Calculated properties

Rb₂ZnCl₄ [#139] by DFT-PBEsol → wavenumber of the lowest-lying optical phonon at the Brillouin zone centre (negative if imaginary) 54.62 cm⁻¹, orientationally averaged electronic relative permittivity εr,∞ 2.992, directionally averaged long-wavelength refractive index 1.730, linear birefringence (e-ray index minus o-ray index) -0.052
Yb₂Co₃O₈ [#5] by r2SCAN+U shifted to the HSE06 gap → long-wavelength index of refraction 2.33, ε∞ 5.43, real part of the complex refractive index at 589 nm 2.50, long-wavelength birefringence 0.085, 589 nm birefringence 0.127, direct absorption edge (α = 1 μm⁻¹) 2.52 eV
ordered Ta₀.₅Nb₀.₅Au₂ [#65] by DFT-r2SCAN → modulus of rigidity 51.8 GPa, Young's modulus E 141 GPa, Poisson coefficient 0.37, density 16.8 g cm⁻³, bulk modulus of elasticity 176 GPa, A^U 0.36
Rb2LiDyBr6 [Fm-3m], holes by DFT-HSE06 → maximum power factor per unit relaxation time (PF/τ) at room temperature 27 ×10¹⁰ W/(m K² s), maximum power factor per unit relaxation time (PF/τ) at 600 K 51 ×10¹⁰ W/(m K² s), maximum power factor per unit relaxation time (PF/τ) at 900 K 66 ×10¹⁰ W/(m K² s)
CaB₂S₄ [#148] by r2SCAN shifted to the HSE06 gap → ordinary-ray index of refraction at a wavelength of 589 nm 2.41, refractive index along the c axis at 589 nm 1.97
Ag₂MgGeO₄ [#82], Mg vacancy (V_Mg), at the chemical potentials of the host's decomposition phases by r2SCAN with HSE06 band edges → E_f(q = +2, EF = E_VBM) 2.77 eV, E_f(q = -1, EF = E_VBM) 3.23 eV, E_f(q = -2, EF = E_VBM) 4.92 eV
Ru₂ZrGa [#123] by DFT-r2SCAN → mean Bader effective charge QB of Ru -0.91 e, mean Bader effective charge QB of Zr 1.59 e, mean Bader effective charge QB of Ga 0.24 e
Cs₃TiBr₆ [#15] by r2SCAN+U+rVV10 → calculated E_gap 1.8 eV